Calculations on Ba2MgMoN4 in I-4 with r2SCAN yield a heat of formation of -0.98 eV/atom.
Calculations on BaAl2P2 in P63/mmc with r²SCAN+rVV10 yield a magnetic moment per atom of 0.00 Bohr magnetons per atom.